DFT results

Formula & Symmetry & Case & Theory & Remark & Result \\
\hline
ordered Ge0.25Si0.75 & #115 & electron carriers & r2SCAN + spin-orbit coupling & The undoped crystal's own electrons and holes change the coefficient by 10 μV/K or more up to 10¹⁸ per cm³ at 600 K and up to 10¹⁹ at 900 K, and the second set's often at heavier doping and lower temperature too. Those values hang on the gap, and on giving electrons and holes the same relaxation time. r2SCAN usually makes a gap too narrow. HSE06 gives these bands a gap of 0.89 eV & peak relaxation-time-normalized power factor at 300 K with S at least 100 μV K⁻¹ in absolute value 4.5 ×10¹⁰ W/(m K² s); peak relaxation-time-normalized power factor at 600 K with S at least 100 μV K⁻¹ in absolute value 29 ×10¹⁰ W/(m K² s) \\
IrGeP & #31 & electron carriers & HSE06 + spin-orbit coupling & - & peak relaxation-time-normalized power factor at 300 K with S at least 100 μV K⁻¹ in absolute value 8.7 ×10¹⁰ W/(m K² s) \\
MoLaN3 & #15 & hole carriers & r2SCAN + spin-orbit coupling & - & peak relaxation-time-normalized power factor at 300 K 16 ×10¹⁰ W/(m K² s); peak relaxation-time-normalized power factor at 600 K 26 ×10¹⁰ W/(m K² s); peak relaxation-time-normalized power factor at 900 K 28 ×10¹⁰ W/(m K² s) \\
half-Heusler FeTaSb & - & electron carriers & r2SCAN + spin-orbit coupling & The undoped crystal's own electrons and holes change the coefficient by 10 μV/K or more up to 10¹⁸ per cm³ at 900 K, and the second set's often at heavier doping and lower temperature too. Those values hang on the gap, and on giving electrons and holes the same relaxation time. HSE06 gives these bands a gap of 1.57 eV & peak relaxation-time-normalized power factor at 300 K 7.7 ×10¹⁰ W/(m K² s); peak relaxation-time-normalized power factor at 600 K 19 ×10¹⁰ W/(m K² s); peak relaxation-time-normalized power factor at 900 K 40 ×10¹⁰ W/(m K² s) \\
ZnNaAs & #129 & hole carriers & r2SCAN + spin-orbit coupling & The undoped crystal's own electrons and holes change the coefficient by 10 μV/K or more up to 10¹⁸ per cm³ at 900 K, and the second set's often at heavier doping and lower temperature too. Those values hang on the gap, and on giving electrons and holes the same relaxation time. r2SCAN usually makes a gap too narrow & peak relaxation-time-normalized power factor at 300 K with S at least 100 μV K⁻¹ in absolute value 18 ×10¹⁰ W/(m K² s) \\
Os3MgB4 & #63 & electron carriers & HSE06 + spin-orbit coupling & - & peak relaxation-time-normalized power factor at 300 K 0.010 ×10¹⁰ W/(m K² s); peak relaxation-time-normalized power factor at 600 K 0.21 ×10¹⁰ W/(m K² s); peak relaxation-time-normalized power factor at 900 K 0.32 ×10¹⁰ W/(m K² s) \\
Cu3SbS4 & Pmn21 & electrons & HSE06 + spin-orbit coupling & - & peak relaxation-time-normalized power factor at 300 K 8.9 ×10¹⁰ W/(m K² s); peak relaxation-time-normalized power factor at 600 K 20 ×10¹⁰ W/(m K² s); peak relaxation-time-normalized power factor at 900 K 28 ×10¹⁰ W/(m K² s) \\
NaC3H2O3N3·H2O & #2 & hole carriers & r2SCAN + spin-orbit coupling & The holes are so heavy that they may hop rather than move in bands, which the calculation assumes & peak relaxation-time-normalized power factor at 300 K 4.8 ×10¹⁰ W/(m K² s); peak relaxation-time-normalized power factor at 600 K 5.0 ×10¹⁰ W/(m K² s); peak relaxation-time-normalized power factor at 900 K 4.7 ×10¹⁰ W/(m K² s) \\
ordered Ga0.5Al0.5PS4 & #16 & hole carriers & r2SCAN + spin-orbit coupling & - & peak relaxation-time-normalized power factor at 300 K 5.5 ×10¹⁰ W/(m K² s); peak relaxation-time-normalized power factor at 600 K 12 ×10¹⁰ W/(m K² s); peak relaxation-time-normalized power factor at 900 K 15 ×10¹⁰ W/(m K² s) \\
CdBe2Se3 & Fdd2 & electrons & r2SCAN + spin-orbit coupling & - & peak relaxation-time-normalized power factor at 300 K 5.5 ×10¹⁰ W/(m K² s); peak relaxation-time-normalized power factor at 600 K 16 ×10¹⁰ W/(m K² s); peak relaxation-time-normalized power factor at 900 K 29 ×10¹⁰ W/(m K² s) \\
normal spinel magnesium orthostannate & - & hole carriers & HSE06 + spin-orbit coupling & - & peak relaxation-time-normalized power factor at 300 K 28 ×10¹⁰ W/(m K² s); peak relaxation-time-normalized power factor at 600 K 57 ×10¹⁰ W/(m K² s); peak relaxation-time-normalized power factor at 900 K 73 ×10¹⁰ W/(m K² s) \\
ordered MgSe0.5S0.5 & #166 & hole carriers & r2SCAN + spin-orbit coupling & - & peak relaxation-time-normalized power factor at 600 K with S at least 100 μV K⁻¹ in absolute value 19 ×10¹⁰ W/(m K² s) \\